DFT results

PBEsol+DMFT predicts that WNbTa2O6 (R3) has an electronic heat capacity coefficient γ of 15.48 mJ/(mol K²).
PBEsol+DMFT predicts that NbPd3 (P63/mmc) has an electronic heat capacity coefficient γ of 6.480 mJ/(mol K²).